## γ-AlTi
r²SCAN results
volume of the conventional unit cell: 32.11 Å³
number of formula units Z: 1

## Cu4SbTe3 (space group Pmm2)
r²SCAN results
conventional cell volume: 187.4 Å³
number of atoms in the cell: 8

## SrCaPBr (space group P4/mmm)
PET-MAD-S 1.6 (machine-learned potential) results
unit cell volume (Z = 1): 114.1 Å³

## MoW7 (space group P4/mmm, #123)
r²SCAN results
cell volume (8 atoms): 127.0 Å³

## cubic perovskite FeO3Sr
r²SCAN results
unit cell volume: 56.38 Å³
number of atoms in the cell: 5

## Al2AsIn3P4 (space group Imm2, #44)
PBEsol results
conventional cell volume: 475.0 Å³
number of atoms in the cell: 20

## Br6CaSr2 (space group C2/m, #12)
PET-OMAD-S+D3(BJ) (machine-learned potential) results
unit cell volume (18 atoms): 565.7 Å³

## V6CrOs4Ru (space group Imm2)
r²SCAN+rVV10 results
unit cell volume (Z = 2): 316.1 Å³

## Cl3FeRb (space group P63/mmc, #194)
r²SCAN results
unit cell volume: 257.8 Å³
number of formula units Z: 2

## Co2RhS4 (space group Imma, #74)
r²SCAN results
volume of the unit cell (28 atoms): 448.8 Å³
volume per atom: 16.03 Å³

## P2I7O6Cl5 (space group P1)
r²SCAN+D4 results
cell volume V: 604.4 Å³
number of formula units Z: 1

## Bi7CaO32V8 (space group P1, #1)
r²SCAN results
unit-cell volume (96 atoms): 1266 Å³

## Mg5Pb (space group R32, #155)
r²SCAN results
unit cell volume (hexagonal axes): 420.2 Å³
number of formula units Z: 3

## InScTe3 (space group R3c, #161)
r²SCAN+rVV10 results
cell volume (hexagonal axes): 938.1 Å³
number of formula units Z: 6

## HfN2Ti (space group P4/mmm, #123)
PBE results
unit cell volume (4 atoms): 42.90 Å³

## Fe2Ni9Pt (space group P4/mmm, #123)
PBEsol results
unit-cell volume (Z = 1): 131.4 Å³

## Li4V3Co3O12 (space group F222)
PBE+U results
unit cell volume: 845.7 Å³
number of atoms in the cell: 88

## IrTe2 (space group C2/m, #12)
PBE results
unit cell volume: 456.4 Å³
number of formula units Z: 6
volume per atom: 25.36 Å³

## Al2CuIr2NiTi2 (space group P-4m2, #115)
r²SCAN results
cell volume V: 109.7 Å³
number of formula units Z: 1
volume per atom: 13.71 Å³

## AlO3Sc (space group R32, #155)
r²SCAN results
unit cell volume (hexagonal axes, 30 atoms): 301.8 Å³

## NiYZn4 (space group Pmma, #51)
r²SCAN results
conventional cell volume: 194.0 Å³
number of formula units Z: 2

## PtTi (space group Cmcm, #63)
EAM (force field) results
unit cell volume: 132.2 Å³
number of atoms in the cell: 8

## Mo3Se4Te2 (space group P3m1)
rev-vdW-DF2 results
cell volume (Z = 1): 204.8 Å³

## As2CuDy (space group P4/nmm, #129)
PBE results
volume of the conventional unit cell: 150.7 Å³
number of atoms in the cell: 8

## Al9Mn4 (space group P63/mmc, #194)
r²SCAN results
volume of the unit cell (26 atoms): 382.5 Å³

## B2 AlIr
SCAN results
unit-cell volume: 26.14 Å³
number of formula units Z: 1
volume per atom: 13.07 Å³

## MnS2 (space group P-3m1)
rev-vdW-DF2 results
cell volume (3 atoms): 50.87 Å³

## AlMoW (space group Cmcm, #63)
PBEsol results
unit cell volume (Z = 4): 182.9 Å³
volume per atom: 15.24 Å³

## SbTa5 (space group P2/m, #10)
PBEsol results
unit cell volume: 108.4 Å³
number of atoms in the cell: 6

## BaCu2Pt3 (space group P6/mmm, #191)
LAK results
unit cell volume: 114.2 Å³
number of atoms in the cell: 6

## Cl2Zr (space group P63/mmc, #194)
HSE06+D3 results
unit cell volume (6 atoms): 122.3 Å³
volume per atom: 20.39 Å³

## LiMgNb6O11Sc (space group P21/m, #11)
r²SCAN results
unit-cell volume (40 atoms): 481.2 Å³